DFT results

At the r2SCAN meta-GGA level, tetragonal InSb₂O₄Cl [P4/mmm, #123] shows an effective mass of electrons of 0.29 m_e.
According to HSE06 hybrid DFT, trigonal PbSrH₂O₂ClBr [P3m1, #156] (uniaxial [112̄0] strain of -0.8%) has an effective mass of electrons of 0.51 m_e.